DFT results

HSE06+SOC run on CaCdPb (No. 189) finished: Seebeck coefficient at zero doping and 300 K with 1/τ(E) ∝ DOS(E) = -28 uV/K, Seebeck coefficient at zero doping and 600 K with 1/τ(E) ∝ DOS(E) = -22 uV/K, Seebeck coefficient at zero doping and 900 K with 1/τ(E) ∝ DOS(E) = -14 uV/K
HSE06+SOC run on ordered AlSb0.25As0.75 (No. 215) finished: Seebeck coefficient at zero doping and 600 K with 1/τ(E) ∝ DOS(E) = -945 uV/K, Seebeck coefficient at zero doping and 900 K with 1/τ(E) ∝ DOS(E) = -645 uV/K
HSE06+SOC run on Ag2ZnSnTe2S2 (No. 42) finished: Seebeck coefficient at zero doping and 300 K with 1/τ(E) ∝ DOS(E) = -416 uV/K, Seebeck coefficient at zero doping and 600 K with 1/τ(E) ∝ DOS(E) = -203 uV/K, Seebeck coefficient at zero doping and 900 K with 1/τ(E) ∝ DOS(E) = -133 uV/K
r²SCAN+SOC run on Li2Sb (No. 190) (remark: The undoped crystal's own electrons and holes change the coefficient by 10 μV/K or more up to 10²¹ per cm³ at 300 K, up to 10²¹ at 600 K and up to 10²¹ at 900 K, and the second set's often at heavier doping and lower temperature too. Those values, of which some even have their sign reversed, hang on the overlap, and on giving electrons and holes the same relaxation time. r2SCAN can close a real gap. HSE06 gives these bands no gap) finished: Seebeck coefficient at zero doping and 300 K with 1/τ(E) ∝ DOS(E) = -30 uV/K, Seebeck coefficient at zero doping and 600 K with 1/τ(E) ∝ DOS(E) = -43 uV/K, Seebeck coefficient at zero doping and 900 K with 1/τ(E) ∝ DOS(E) = -50 uV/K
r²SCAN+SOC run on BaScS2F (No. 123) finished: Seebeck coefficient at zero doping and 900 K with 1/τ(E) ∝ DOS(E) = -455 uV/K
r²SCAN+SOC run on ordered Sr0.5Ca1.5Sn (No. 26) (remark: The undoped crystal's own electrons and holes change the coefficient by 10 μV/K or more up to 10¹⁸ per cm³ at 600 K and up to 10¹⁹ at 900 K, and the second set's often at heavier doping and lower temperature too. Those values, of which some even have their sign reversed, hang on the gap, and on giving electrons and holes the same relaxation time. r2SCAN usually makes a gap too narrow. HSE06 gives these bands a gap of 0.57 eV) finished: Seebeck coefficient at zero doping and 300 K with 1/τ(E) ∝ DOS(E) = -592 uV/K, Seebeck coefficient at zero doping and 600 K with 1/τ(E) ∝ DOS(E) = -277 uV/K, Seebeck coefficient at zero doping and 900 K with 1/τ(E) ∝ DOS(E) = -167 uV/K
r²SCAN+SOC run on Mg6Ge2Si (Immm) (remark: The undoped crystal's own electrons and holes change the coefficient by 10 μV/K or more up to 10¹⁹ per cm³ at 600 K and up to 10²⁰ at 900 K, and the second set's often at heavier doping and lower temperature too. Those values, of which some even have their sign reversed, hang on the gap, and on giving electrons and holes the same relaxation time. r2SCAN usually makes a gap too narrow. HSE06 gives these bands a gap of 0.47 eV) finished: Seebeck coefficient at zero doping and 300 K with 1/τ(E) ∝ DOS(E) = -449 uV/K, Seebeck coefficient at zero doping and 600 K with 1/τ(E) ∝ DOS(E) = -266 uV/K, Seebeck coefficient at zero doping and 900 K with 1/τ(E) ∝ DOS(E) = -186 uV/K
HSE06+SOC run on alpha-gallium germanium telluride finished: Seebeck coefficient at zero doping and 600 K with 1/τ(E) ∝ DOS(E) = 455 uV/K, Seebeck coefficient at zero doping and 900 K with 1/τ(E) ∝ DOS(E) = 278 uV/K
r²SCAN+SOC run on β-magnesium silver antimonide (No. 129) (remark: The undoped crystal's own electrons and holes change the coefficient by 10 μV/K or more up to 10²¹ per cm³ at 300 K, up to 10²¹ at 600 K and up to 10²¹ at 900 K, and the second set's often at heavier doping and lower temperature too. Those values hang on the overlap, and on giving electrons and holes the same relaxation time. r2SCAN can close a real gap. HSE06 gives these bands no gap) finished: Seebeck coefficient at zero doping and 300 K with 1/τ(E) ∝ DOS(E) = 5 uV/K, Seebeck coefficient at zero doping and 600 K with 1/τ(E) ∝ DOS(E) = 5 uV/K, Seebeck coefficient at zero doping and 900 K with 1/τ(E) ∝ DOS(E) = -1 uV/K
HSE06+SOC run on Ca2Mg2GeSi (No. 99) finished: Seebeck coefficient at zero doping and 300 K with 1/τ(E) ∝ DOS(E) = 25 uV/K, Seebeck coefficient at zero doping and 600 K with 1/τ(E) ∝ DOS(E) = 21 uV/K, Seebeck coefficient at zero doping and 900 K with 1/τ(E) ∝ DOS(E) = 37 uV/K
r²SCAN+SOC run on Mg3AsN (P4/mbm) finished: Seebeck coefficient at zero doping and 900 K with 1/τ(E) ∝ DOS(E) = -462 uV/K
r²SCAN+SOC run on CuGaTeSe (R3m) (remark: The undoped crystal's own electrons and holes change the coefficient by 10 μV/K or more up to 10²⁰ per cm³ at 300 K, up to 10²¹ at 600 K and up to 10²¹ at 900 K, and the second set's often at heavier doping and lower temperature too. Those values, of which some even have their sign reversed, hang on the overlap, and on giving electrons and holes the same relaxation time. r2SCAN can close a real gap. HSE06 gives these bands no gap) finished: Seebeck coefficient at zero doping and 300 K with 1/τ(E) ∝ DOS(E) = -21 uV/K, Seebeck coefficient at zero doping and 600 K with 1/τ(E) ∝ DOS(E) = -26 uV/K, Seebeck coefficient at zero doping and 900 K with 1/τ(E) ∝ DOS(E) = -29 uV/K
HSE06+SOC run on Zr2TiPd4As4 (Pm) finished: Seebeck coefficient at zero doping and 300 K with 1/τ(E) ∝ DOS(E) = 7 uV/K, Seebeck coefficient at zero doping and 600 K with 1/τ(E) ∝ DOS(E) = 9 uV/K, Seebeck coefficient at zero doping and 900 K with 1/τ(E) ∝ DOS(E) = 11 uV/K
HSE06+SOC run on AlGeTe (No. 166) finished: Seebeck coefficient at zero doping and 600 K with 1/τ(E) ∝ DOS(E) = -757 uV/K, Seebeck coefficient at zero doping and 900 K with 1/τ(E) ∝ DOS(E) = -324 uV/K
r²SCAN+SOC run on Cu2In2SiS6 (No. 9) (remark: The undoped crystal's own electrons and holes change the coefficient by 10 μV/K or more up to 10¹⁸ per cm³ at 600 K and up to 10¹⁹ at 900 K, and the second set's often at heavier doping and lower temperature too. Those values, of which some even have their sign reversed, hang on the gap, and on giving electrons and holes the same relaxation time. r2SCAN usually makes a gap too narrow. HSE06 gives these bands a gap of 1.69 eV) finished: Seebeck coefficient at zero doping and 600 K with 1/τ(E) ∝ DOS(E) = -626 uV/K, Seebeck coefficient at zero doping and 900 K with 1/τ(E) ∝ DOS(E) = -400 uV/K